| Compound | Space group | Theory | Result |
|---|---|---|---|
| CoPdP | P4/nmm | r²SCAN+rVV10 | cell volume (Z = 2) 73.77 Å³; volume per atom 12.29 Å³ |
| Si3C | P-4m2 | r²SCAN+rVV10 | cell volume 58.52 Å³; number of formula units Z 1; volume per atom 14.63 Å³ |